{"compound": "tetragonal CaCd2GeSi", "space_group": "I4mm", "method": "LDA", "cell volume (10 atoms) [Å³]": 207.3}
{"compound": "cubic perovskite SrNbO3", "method": "r2SCAN", "cell volume [Å³]": 65.85, "number of atoms in the cell": 5}
{"compound": "trigonal manganese(III) bromide", "space_group": "P-31m", "method": "r2SCAN", "volume of the unit cell (8 atoms) [Å³]": 246.2}
{"compound": "Sc2TiBiO6", "space_group": "R3", "method": "PBEsol", "unit cell volume (hexagonal axes) [Å³]": 369.2, "number of atoms in the cell": 30, "volume per atom [Å³]": 12.31}
{"compound": "monoclinic Mn7S2Cl10", "space_group": "P2/m", "method": "r²SCAN+U+rVV10", "cell volume [Å³]": 416.7, "number of formula units Z": 1}
{"compound": "trigonal MgRu2O6", "space_group": "P321", "method": "r2SCAN", "unit cell volume [Å³]": 273.5, "number of atoms in the cell": 27}
{"compound": "CaB2C14", "space_group": "Imm2", "method": "r2SCAN", "unit cell volume (Z = 2) [Å³]": 385.9}
{"compound": "hexagonal FeRu", "space_group": "P63/mmc", "method": "r2SCAN", "unit-cell volume (Z = 2) [Å³]": 51.64}
{"compound": "Mg5ZrPd6", "space_group": "Immm", "method": "r2SCAN", "unit-cell volume (24 atoms) [Å³]": 392.2}
{"compound": "hexagonal delafossite copper scandium oxide", "method": "PBEsol", "volume of the unit cell (Z = 2) [Å³]": 100.9, "volume per atom [Å³]": 12.61}
{"compound": "1T-rhodium ditelluride", "space_group": "P-3m1", "method": "r²SCAN+rVV10", "volume of the unit cell [Å³]": 71.97, "number of atoms in the cell": 3}
{"compound": "tetragonal Pb5Bi2O2", "space_group": "P4/mmm", "method": "MS-B86bl", "volume of the conventional unit cell (9 atoms) [Å³]": 242.8}